{"compound": "HoAgSe2", "space_group": "P212121, #19", "method": "r²SCAN", "average QTAIM atomic volume of Ag [Å³]": 21.6, "average QTAIM atomic volume of Ho [Å³]": 15.9, "average QTAIM atomic volume of Se [Å³]": 30.4}
{"compound": "Pb2US4", "space_group": "Pbam, #55", "method": "r²SCAN+rVV10", "average QTAIM atomic volume of Pb [Å³]": 25.0, "average QTAIM atomic volume of U [Å³]": 19.9, "average QTAIM atomic volume of S [Å³]": 28.9}
{"compound": "La4InBiO", "space_group": "Cmcm, #63", "method": "r²SCAN+rVV10", "average QTAIM atomic volume of La [Å³]": 26.5, "average QTAIM atomic volume of In [Å³]": 43.7, "average QTAIM atomic volume of Bi [Å³]": 46.0, "average QTAIM atomic volume of O [Å³]": 13.2}
{"compound": "barium hexafluorogermanate", "space_group": "R-3, #148", "method": "r²SCAN", "average QTAIM atomic volume of Ba [Å³]": 22.9, "average QTAIM atomic volume of Ge [Å³]": 5.4, "average QTAIM atomic volume of F [Å³]": 13.5}